DFT results

[r²SCAN+rVV10 with HSE06 band edges] I-42d ZnSnAs2(100) on I-42d MgGeAs2(001) (remark: not checked against measurements): hole barrier from the film into the substrate = 0.32 eV, electron barrier from the substrate into the film = -0.55 eV
[r²SCAN+rVV10 with HSE06 band edges] monoclinic ScNbO4 (110)/cubic Ca2Ta2O7 (110) heterojunction: hole barrier from the film into the substrate = -1.34 eV, electron barrier from the substrate into the film = 0.09 eV
[r²SCAN+rVV10 with HSE06 band edges] Fddd InOF(101) on Pn-3m Cu2O(110): hole barrier from the film into the substrate = -2.46 eV, electron barrier from the substrate into the film = -1.27 eV
[r²SCAN+rVV10 with HSE06 band edges] monoclinic SrBi2O4 (100)/cubic AlSb (110) heterojunction: hole barrier from the film into the substrate = -3.34 eV, electron barrier from the substrate into the film = -1.36 eV
[r²SCAN+rVV10 with dielectric-dependent hybrid r²SCAN band edges] cubic Si (100)/cubic Ge (100) heterojunction, lattice match 2: hole barrier from the film into the substrate = -0.82 eV [experiment: the interface of Si with Ge: valence band offset = 0.4 eV (in size, (111) face, Si deposited on cleaved Ge(111), photoemission)]
[r²SCAN+rVV10 with HSE06 band edges] Fm-3m PbF2(111) on C2221 Y3TaO7(110): hole barrier from the film into the substrate = -0.338 eV, electron barrier from the substrate into the film = 0.0249 eV
[r²SCAN+rVV10 with HSE06 band edges] SnSe (111) [Cmcm]/trigonal Pr2O3 (01-11) heterojunction (remark: 4f levels left out): hole barrier from the film into the substrate = 2.54 eV, electron barrier from the substrate into the film = -2.17 eV
[r²SCAN+rVV10 with HSE06 band edges] orthorhombic RbO (001)/cubic Lu2O3 (110) heterojunction: hole barrier from the film into the substrate = 1.25 eV, electron barrier from the substrate into the film = -0.968 eV
[r²SCAN+rVV10 with HSE06 band edges] I-42d CdSnP2(110) on I-42d CuGaTe2(110) (remark: not checked against measurements): hole barrier from the film into the substrate = -0.54 eV, electron barrier from the substrate into the film = -0.54 eV
[r²SCAN+rVV10 with HSE06 band edges] cubic PbS (100)/cubic AgSbF6 (100) heterojunction: hole barrier from the film into the substrate = 2.81 eV, electron barrier from the substrate into the film = -0.0842 eV
[r²SCAN+rVV10 with HSE06 band edges] cubic SrF2 (110)/orthorhombic PbBi2S4 (001) heterojunction, lattice match 2: hole barrier from the film into the substrate = -3.77 eV, electron barrier from the substrate into the film = 4.02 eV
[r²SCAN+rVV10 with HSE06 band edges] cubic PbSe (111)/hexagonal BN (0001) heterojunction: hole barrier from the film into the substrate = 2.78 eV
[r²SCAN+rVV10 with HSE06 band edges] P42/nmc HgI2(001) on P21/c ZrO2(110): hole barrier from the film into the substrate = 0.51 eV, electron barrier from the substrate into the film = -2.92 eV
[r²SCAN+rVV10 with HSE06 band edges] Fm-3m NaI(110) on Pnnm RuSb2(110): hole barrier from the film into the substrate = -1.47 eV, electron barrier from the substrate into the film = 2.48 eV
[r²SCAN+rVV10 with HSE06 band edges] cubic Cu3VS4 (110)/SiC (110) [F-43m] heterojunction: hole barrier from the film into the substrate = 0.539 eV, electron barrier from the substrate into the film = 0.317 eV
[r²SCAN+rVV10 with HSE06 band edges] trigonal MgCl2 (0001)/hexagonal LaBr3 (10-11) heterojunction: hole barrier from the film into the substrate = -1.24 eV, electron barrier from the substrate into the film = 1.36 eV
[r²SCAN+rVV10 with HSE06 band edges] tetragonal InGaP2 (001) [zincblende (100)]/orthorhombic AgCuS (010) heterojunction: hole barrier from the film into the substrate = 0.289 eV, electron barrier from the substrate into the film = 0.941 eV
[r²SCAN+rVV10 with HSE06 band edges] cubic K2SiF6 (111)/cubic KI (110) heterojunction: hole barrier from the film into the substrate = -4.40 eV, electron barrier from the substrate into the film = 1.09 eV
[r²SCAN+rVV10 with HSE06 band edges] monoclinic ZnAs2 (100)/tetragonal MgGeP2 (100) heterojunction: hole barrier from the film into the substrate = 0.541 eV, electron barrier from the substrate into the film = -0.664 eV
[r²SCAN+rVV10 with HSE06 band edges] cubic InP (100)/cubic RuS2 (100) heterojunction: hole barrier from the film into the substrate = 0.723 eV, electron barrier from the substrate into the film = 0.356 eV
[r²SCAN+rVV10 with HSE06 band edges] rhombohedral RbDyS2 (10-14)/trigonal BaMg2As2 (0001) heterojunction (remark: 4f levels left out): hole barrier from the film into the substrate = -1.44 eV, electron barrier from the substrate into the film = 0.125 eV
[r²SCAN+rVV10 with HSE06 band edges] trigonal BaZnO2 (01-12)/cubic Cu3TaTe4 (100) heterojunction: hole barrier from the film into the substrate = -1.17 eV, electron barrier from the substrate into the film = 1.18 eV
[r²SCAN+rVV10 with dielectric-dependent hybrid r²SCAN band edges] tetragonal AlInP2 (001) [zincblende (100)]/tetragonal MgGeP2 (001) heterojunction, lattice match 2 (remark: not checked against measurements): hole barrier from the film into the substrate = 0.02 eV, electron barrier from the substrate into the film = 0.13 eV
[r²SCAN+rVV10 with HSE06 band edges] cubic SrF2 (111)/tetragonal Ba2SnO4 (001) heterojunction: hole barrier from the film into the substrate = -4.12 eV, electron barrier from the substrate into the film = 0.53 eV
[r²SCAN+rVV10 with HSE06 band edges] P63mc PbI2(0001) [4H polytype] on I-42d CuInS2(110): hole barrier from the film into the substrate = -1.12 eV, electron barrier from the substrate into the film = -0.105 eV
[r²SCAN+rVV10 with HSE06 band edges] orthorhombic Li2PdO2 (001)/cubic BaO (100) heterojunction: hole barrier from the film into the substrate = -0.24 eV, electron barrier from the substrate into the film = -0.22 eV